Computed values

Cm2O2(CO3) in Cmcm, #63 by r²SCAN → electron density of states mass 1.3 m_e, effective density of conduction states at 300 K 3.9e+19 per cm³, distance to the next conduction band of its spin 0.00 eV, hole mass 12 m_e, hole density of states mass 17 m_e, effective density of valence states at 300 K 1.8e+21 per cm³
BeAlB in F-43m by r²SCAN + SOC (remark: The undoped crystal's own electrons and holes change the coefficient by 10 μV/K or more up to 10²⁰ per cm³ at 300 K, up to 10²⁰ at 600 K and up to 10²⁰ at 900 K, and the second set's often at heavier doping and lower temperature too. Those values hang on the gap, and on giving electrons and holes the same relaxation time. r2SCAN can close a real gap. HSE06 gives these bands a gap of 0.24 eV) → undoped carriers of each sign (300 K) 1.8e+19 per cm³, undoped carriers of each sign (600 K) 4.9e+19 per cm³, undoped carriers of each sign (900 K) 9.1e+19 per cm³
AlSiO3 in P-31m, #162, Si monovacancy, at the chemical potential limit most favorable to the defect by r²SCAN with HSE06 band edges → formation energy with Fermi level at valence band top (charge +2) 9.07 eV, formation energy with Fermi level at valence band top (charge +1) 8.49 eV, formation energy with Fermi level at valence band top (charge 0) 9.71 eV
Zr2PdPt3Si4 in P-4m2, #115 by r²SCAN (remark: metallic, and in good metals electrons carry most of the heat) → bulk over shear modulus 4.78, longitudinal sound speed 4.89 km/s, transverse sound speed 1.98 km/s, mean sound speed 2.24 km/s, Debye temperature 264 K, minimum lattice thermal conductivity 0.77 W/(m K)
zircon-type lutetium orthovanadate by r²SCAN → mean Bader basin volume (Lu) 11.4 Å³, mean Bader basin volume (V) 7.4 Å³, mean Bader basin volume (O) 14.4 Å³
FeCuBi2O6 in R3, #146 by HLE17 (remark: not the ground state) → net magnetic moment 0.30 μB per atom
SiBCNH3Cl5 in P2_1/m, #11 by r²SCAN + SOC → valence spin splitting 0.00 meV, valence spin splitting coefficient α 0.00 eV Å, conduction spin splitting 0.00 meV, conduction spin splitting coefficient α 0.00 eV Å
NiF3 (nickel trifluoride) in R-3, #148, T = 300 K by r²SCAN+U → lattice thermal conductivity within one 100 nm grain (a) 7.1 W/(m K), lattice thermal conductivity within one 100 nm grain (b) 7.1 W/(m K), lattice thermal conductivity within one 100 nm grain (c) 9.7 W/(m K)